DFT results

La4RuCu (space group C2/c) by r²SCAN -> V/N 31 Å3/atom
Ba2NiAs2 (space group I4/mmm) by GGA-PBEsol -> V/N 32 Å3/atom
Ca₂Zn₃ (space group Immm, no. 71) by r²SCAN -> V/N 22 Å3/atom
AlB₄Mn₃ (space group Pmmm, no. 47) by GGA-PBEsol -> V/N 8 Å3/atom